Calculated properties

Within r2SCAN, KBrCl2 (R-3m, #166) is found to have an elastic constant C13 of 7.89 GPa, an elastic constant C33 of 33.45 GPa, an elastic constant C44 of 7.18 GPa, a Poisson's ratio (Hill average) of 0.380, a longitudinal speed of sound in a polycrystal of 2.688 km/s and a transverse speed of sound in a polycrystal of 1.182 km/s.